Computed values

hybrid DFT (HSE06) run on BaAs2O6 [C2/c], +0.75% uniaxial strain along [001] finished: longest distance from O to its first shell of neighbours = 1.883 Å, mean transverse strain = -0.288 %